Calculated properties

ZnTeO4 (P2/c, monoclinic); r2SCAN; conventional cell volume 133.8 Å³; number of atoms in the cell 12